When tetragonal CaCu<sub>3</sub>O<sub>6</sub>Sr<sub>2</sub> [No. 123] is calculated with r2SCAN, the distance to the convex hull is 62 meV/atom, the cohesive energy E<sub>c</sub> is 4.77 eV/atom, the DOS at E<sub>F</sub> is 0.40 per eV per atom, the band-structure Sommerfeld coefficient γ<sub>band</sub> is 11.3 mJ/(mol K²) and the mass density is 5.11 g cm⁻³.